DFT results

r2SCAN gives La2N3H3 (P-1, no. 2) a conventional cell volume (Z = 2) of 231.4 Å³.
r2SCAN predicts that hafnium nitride (P6_3/mmc, no. 194) has a conventional cell volume of 46.45 Å³, a number of atoms in the cell of 4 and a volume per atom of 11.61 Å³.
r²SCAN+rVV10 gives HgIn2Se4 (I-4) a conventional cell volume of 399.8 Å³ and a number of formula units Z of 2.
HSE06 predicts that Au3GaTe4 (gold gallium telluride) (I-42m, no. 121) has a conventional cell volume of 479.0 Å³ and a number of formula units Z of 2.